film of BaMgF4 (010) on BaSnO3 (100), lattice match 3; r2SCAN+rVV10; work of separation 1.14 J/m²; shortest distance across 2.08 Å; interface dipole 0.897 eV
interface between Pd (001) and RuO2 (110); r2SCAN+rVV10; work of separation 1.99 J/m²; work of adhesion (at most twice the metal's surface energy) 1.99 J/m²; contact angle 93 degrees; spacing 1.51 Å
film of BaO2 (110) on rhombohedral Al2O3 (01-12); r2SCAN+rVV10; work of separation 1.10 J/m²; shortest distance across 1.84 Å; interface dipole -2.66 eV
film of Rb2S (111) on CoAl2O4 (111); r2SCAN+rVV10; work of separation 1.29 J/m²; shortest distance across 2.17 Å; interface dipole -3.32 eV
film of FeSe2 (101) on Ge3N4 (10-10); r2SCAN+rVV10; work of separation 0.79 J/m²; shortest distance across 1.79 Å; interface dipole -1.01 eV
film of ZrW2 (110) on CdZnTe2 (100) [zincblende (110)]; r2SCAN+rVV10 (remark: this method failed a lab check: work of separation); work of separation 2.42 J/m²
film of Gd2Ti2O7 (100) on c-BN (100); r2SCAN+rVV10; work of separation 2.69 J/m²; shortest distance across 1.38 Å; interface dipole -0.24 eV
film of Mg (0001) on FeCo (110); r2SCAN+rVV10; work of separation 2.59 J/m²; shortest distance across 2.51 Å; contact potential -1.14 eV
film of PtAl (111) on Sb (0001); r2SCAN+rVV10; work of separation 1.52 J/m²; shortest distance across 2.59 Å
film of ZrTe2 (0001) on Nb3Si (110); r2SCAN+rVV10; work of separation 2.01 J/m²; shortest distance across 2.72 Å; contact potential 0.51 eV
interface between Au (111) and Zr-terminated ZrB2 (0001); r2SCAN+rVV10; work of separation 3.95 J/m²; contact angle 0 degrees; spacing 2.45 Å
interface between Tl (0001) and baddeleyite-type ZrO2 (111); r2SCAN+rVV10 (remark: this method failed a lab check: a work of adhesion's change between two substrates); work of separation 0.46 J/m²; work of adhesion (at most twice the metal's surface energy) 0.46 J/m²; contact angle 92 degrees
film of Cs (110) on MnBi (10-10); r2SCAN+rVV10; work of separation 0.96 J/m²; shortest distance across 3.71 Å; contact potential -2.21 eV
P213 PtAl(100) on Pmc21 AlGaN2(110) [wurtzite (10-10)], fit 2; r2SCAN+rVV10 (remark: this method failed a lab check: work of separation); work of separation 2.27 J/m²
film of SrTl (110) on InGaP2 (112) [zincblende (110)], lattice match 2; r2SCAN+rVV10 (remark: this method failed a lab check: work of separation); work of separation 1.42 J/m²
Im-3m Na(100) on Pm-3m NdHg(110), fit 2; r2SCAN+rVV10; work of separation 0.772 J/m²; shortest distance across 3.01 Å; contact potential -0.778 eV
film of ScNi2 (100) on CaO (100); r2SCAN+rVV10 (remark: this method failed a lab check: work of separation); work of separation 1.88 J/m²
interface between RuAl (110) and W-terminated WC (0001); r2SCAN+rVV10; work of separation 5.07 J/m²; work of adhesion (at most twice the metal's surface energy) 5.07 J/m²; contact angle 28.5 degrees; spacing 2.31 Å
I4/mcm Zr2Si(001) on Fm-3m TiN(100); r2SCAN+rVV10; work of separation 3.13 J/m²; shortest distance across 1.78 Å; contact potential 1.40 eV
interface between Cu3Au (111) and V-terminated V2AlC (0001); r2SCAN+rVV10; work of separation 4.01 J/m²; work of adhesion (at most twice the metal's surface energy) 3.26 J/m²; contact angle 0 degrees; spacing 2.21 Å
film of cubic CdSe (110) on CdZnTe2 (100) [zincblende (110)], lattice match 3; r2SCAN+rVV10; work of separation 0.296 J/m²; shortest distance across 2.67 Å; interface dipole 0.128 eV
film of rhombohedral InSe (0001) on LaOF (101); r2SCAN+rVV10; work of separation 0.38 J/m²; shortest distance across 3.36 Å; interface dipole -0.12 eV
film of Na (110) on Ta3Al2C (110); r2SCAN+rVV10; work of separation 1.29 J/m²; shortest distance across 2.76 Å; contact potential -1.33 eV
film of Ti5Si4 (001) on BaHI (001); r2SCAN+rVV10 (remark: this method failed a lab check: work of separation); work of separation 0.66 J/m²
interface between In (101) and WO2 (111); r2SCAN+rVV10; work of separation 0.95 J/m²; work of adhesion (at most twice the metal's surface energy) 0.95 J/m²; contact angle 33 degrees; spacing 2.15 Å
film of NiSb2 (110) on MnAs (10-10); r2SCAN+rVV10; work of separation 1.43 J/m²; shortest distance across 2.35 Å; contact potential -0.26 eV
film of SrTiO3 (110) on cubic GaN (110); r2SCAN+rVV10; work of separation 1.52 J/m²; shortest distance across 1.85 Å; interface dipole -0.85 eV
film of Al (100) on ZrB12 (100), lattice match 2; r2SCAN+rVV10; work of separation 2.69 J/m²; shortest distance across 2.10 Å; contact potential -0.352 eV
film of Cu2O (110) on La2Hf2O7 (110); r2SCAN+rVV10; work of separation 1.33 J/m²; shortest distance across 1.80 Å; interface dipole 1.45 eV
I4/mcm Mo5Si3(101) on Fd-3m LaRu2(111); r2SCAN+rVV10; work of separation 3.48 J/m²; shortest distance across 2.40 Å; contact potential 1.99 eV
film of SiGe (110) on BaMg2P2 (0001), lattice match 2; r2SCAN+rVV10; work of separation 0.974 J/m²; shortest distance across 2.32 Å; interface dipole 1.41 eV
film of AlInAs2 (100) [zincblende (110)] on IrAs3 (110); r2SCAN+rVV10; work of separation 1.69 J/m²; shortest distance across 2.43 Å; interface dipole 0.314 eV